First-principles data

rutile (TiO$_{2}$), fluorine at an interstitial site ($\mathrm{F_{i}}$), in the growth regime where the defect forms most readily
functional: r²SCAN with HSE06 band edges
formation energy with Fermi level at valence band top (charge -1): 4.83 eV

monoclinic Hg$_{2}$MnTi$_{2}$S$_{6}$ in C2/m
functional: r²SCAN+rVV10
calculated band gap: 0.00 eV

cubic ThO$_{2}$ in Fm$\bar{3}$m, under 12 GPa
functional: PBEsol
lowest optical phonon at the zone centre (negative if imaginary): 326.7 cm⁻¹
mean lattice thermal conductivity at 300 K: 36.27 W/(m K)
mean lattice thermal conductivity at 300 K with a single isotope of each element: 36.31 W/(m K)
measured: ThO2 (Fm-3m) at ambient pressure: thermal conductivity 13 W/(m K) (300 K)

Zn2P2S7 in C2
functional: r2SCAN
vibrational free energy (50 K): 48 meV/atom
vibrational free energy (100 K): 45 meV/atom
vibrational free energy (200 K): 31 meV/atom
vibrational free energy (600 K): -104 meV/atom
vibrational free energy (1000 K): -309 meV/atom

Ru3Ir in P63/mmc
functional: r2SCAN
wavelength (dip in reflectance): 670 nm
reflectance (dip in reflectance): 64 %

tetragonal K$_{2}$SeI$_{2}$Br$_{4}$ in I4/m
functional: r²SCAN+rVV10
field gradient Vzz (I): 69.8 ×10²¹ V/m²
field gradient's asymmetry (I): 0.00
quadrupole coupling size (I): 1162 MHz
highest NQR line (I): 349 MHz
field gradient Vzz (Br): 47.5 ×10²¹ V/m²
field gradient's asymmetry (Br): 0.06

monoclinic YCuSi$_{3}$ in P2/m
functional: r2SCAN
interband ε2 (3 eV): 18
interband ε2 (5 eV): 9.9

rhombohedral Be$_{2}$Mg$_{3}$Se$_{2}$Te$_{3}$ in R3m, -1% isotropic strain within the (0001) plane
functional: r²SCAN+rVV10
hole mass (harmonic mean over directions): 0.478 m_e
energy relative to the unstrained cell: 1.560 meV/atom
mean in-plane stress, positive in tension: -0.942 GPa

monoclinic C$_{15}$H$_{7}$NO$_{3}$ in P2$_{1}$
functional: r²SCAN+rVV10
distance to the next valence band: 0.00 eV

monoclinic LiInP$_{2}$O$_{7}$ in P2$_{1}$, neutral oxygen monovacancy ($\mathrm{V_{O}}$) (site 2 of 7), 44 atoms/cell
functional: r²SCAN+rVV10
calculated widest gap near the Fermi level: 4.441 eV
calculated gap between filled and empty levels: 4.441 eV

rock-salt TiC in Fm$\bar{3}$m, uniaxial [001] strain of -1.5%
functional: HSE06
calculated band gap: 0.00 eV

monoclinic K$_{2}$ThSeS$_{2}$ in C2/m, thorium-on-potassium antisite ($\mathrm{Th_{K}}$), Wyckoff position 2d (0, 0.5, 0.5), growth conditions most favorable for the defect
functional: r²SCAN+rVV10 with HSE06 band edges
formation energy with Fermi level at valence band top (charge -3): 12.82 eV

HfO$_{2}$ (110) (Fm$\bar{3}$m) on Ca$_{3}$BiN (110) (Pm$\bar{3}$m)
functional: r²SCAN+rVV10
work of separation: 1.18 J/m²
shortest distance across: 2.25 Å
interface dipole: 0.43 eV

triclinic TeSeF in P$\bar{1}$
functional: HSE06
calculated band gap with spin-orbit coupling: 0.00 eV

orthorhombic Sc$_{3}$MoC$_{3}$ in Cmcm
functional: r2SCAN
resistivity times mean free path along worst axis: 31.9 ×10⁻¹⁶ Ω m²

tetragonal Mg$_{5}$PdPt$_{4}$ in P4/mmm
functional: r2SCAN
states at Fermi level with spin-orbit coupling: 0.20 per eV per atom

tetragonal CsLiMnSe$_{2}$ in I$\bar{4}$m2
functional: r²SCAN+rVV10
electron mass (in the ab plane): 1.1 m_e
electron mass (along c): 11 m_e

Tm5Os4Ge10 in P4/mbm
functional: r2SCAN
nearest neighbours (Os–Ge): 2.43 Å
nearest neighbours (Ge–Ge): 2.48 Å
nearest neighbours (Tm–Ge): 2.86 Å

orthorhombic BaAu$_{10}$In$_{2}$ in Fmmm
functional: r2SCAN
nearest neighbours (Au–Au): 2.77 Å
nearest neighbours (Au–In): 2.88 Å
nearest neighbours (Ba–Au): 3.35 Å

L12 Hf$_{3}$Al
functional: r2SCAN
interband ε2 (0.5 eV): 59
interband ε2 (0.75 eV): 57
interband ε2 (1 eV): 52
interband ε2 (1.25 eV): 44
interband ε2 (1.5 eV): 31
interband ε2 (2 eV): 32

hexagonal ScNi$_{2}$Sn in P6$_{3}$/mmc
functional: r2SCAN
reflectance (450 nm): 43 %
reflectance (550 nm): 46 %
reflectance (633 nm): 48 %
reflectance (650 nm): 48 %

Hg4CdSe4Te in Imm2
functional: Stillinger-Weber (force field)
bulk modulus: 49 GPa

tetragonal BaAl$_{2}$Ge$_{2}$ in I4/mmm, gallium replacing germanium ($\mathrm{Ga_{Ge}}$), 1 of 10 replaced
functional: PBEsol
lattice constant a: 4.316 Å
lattice constant c: 12.07 Å
mean distance from the doped site to its 4 nearest neighbours: 2.638 Å
change in volume per atom: -0.971 %

monoclinic YbP$_{2}$O$_{6}$ in Cc
functional: r2SCAN
volume: 13.3 Å³/atom